Computed values

DFT (r2SCAN) run on Ga3Sc2YN6 in Cm finished: unit cell volume = 270.7 Å³, number of formula units Z = 2
DFT (PBEsol) run on Mg2PdNi in P4/mmm finished: unit cell volume = 58.47 Å³, number of formula units Z = 1
r²SCAN+rVV10 run on Zr2At3Cl3 in Amm2 finished: unit cell volume = 563.8 Å³, number of atoms in the cell = 16
vdW-DF-cx run on MgZnS2 in P3m1 finished: unit cell volume (4 atoms) = 86.60 Å³
SevenNet-l3i5 (machine-learned potential) run on Mg3CdO4 in P-6m2 finished: unit cell volume = 102.7 Å³, number of formula units Z = 1
r²SCAN+rVV10 run on Ta2Re2STe7 in P3m1 finished: unit cell volume = 306.2 Å³, number of atoms in the cell = 12
DFT (PBE) run on TbVO4 in I41/amd finished: unit cell volume = 333.2 Å³, number of formula units Z = 4
DFT (r2SCAN) run on MoAl3O6 in R-3 finished: unit cell volume (hexagonal axes, Z = 6) = 547.2 Å³, volume per atom = 9.120 Å³
DFT (LDA) run on Te4As3PSe2 in Cm finished: unit cell volume (20 atoms) = 502.1 Å³, volume per atom = 25.10 Å³
r²SCAN+rVV10 run on PtLu6I10 in P-1 finished: unit cell volume (Z = 1) = 599.2 Å³
PET-OMat-S (machine-learned potential) run on GaNiBa in P-6m2 finished: unit cell volume = 76.80 Å³, number of formula units Z = 1
DFT (PBEsol) run on monoclinic Cu2GeS3 in Cc finished: unit cell volume (24 atoms) = 430.6 Å³, volume per atom = 17.94 Å³
DFT (r2SCAN) run on HfZrFe2 in P4/mmm finished: unit cell volume = 63.08 Å³, number of atoms in the cell = 4
PET-MAD-S 1.6 (machine-learned potential) run on Ag3Zr6TiHf2 in Cmmm finished: unit cell volume = 509.7 Å³, number of formula units Z = 2
r²SCAN+D4 run on HgBaSe2 in Pmc21 finished: unit cell volume (Z = 4) = 503.0 Å³
DFT (PBEsol) run on PbCdRhIr in F-43m finished: unit cell volume = 273.9 Å³, number of atoms in the cell = 16, volume per atom = 17.12 Å³
rev-vdW-DF2 run on WHfTe4 in P3m1 finished: unit cell volume (Z = 1) = 165.5 Å³, volume per atom = 27.59 Å³
GFN1-xTB (tight binding) run on WMoNbTaSe8 in Pmm2 finished: unit cell volume = 224.2 Å³, number of formula units Z = 1
MS-PBEl run on Al2Cr3MoC2 in P3m1 finished: unit cell volume = 92.59 Å³, number of formula units Z = 1
DFT (PBEsol) run on AuPd2Te6 in P-31m finished: unit cell volume = 219.4 Å³, number of atoms in the cell = 9
HISS run on IrAl4 in R-3m finished: unit cell volume (hexagonal axes, Z = 3) = 227.1 Å³
r²SCAN+rVV10 run on Hg2Ag2GeO5 in P-4 finished: unit cell volume = 301.4 Å³, number of atoms in the cell = 20
DFT (r2SCAN) run on Lu5Ge3 in P63/mcm finished: unit cell volume (Z = 2) = 364.2 Å³, volume per atom = 22.76 Å³
r²SCAN+rVV10 run on MgLi2SiSe4 in P-42c finished: unit cell volume = 371.0 Å³, number of atoms in the cell = 16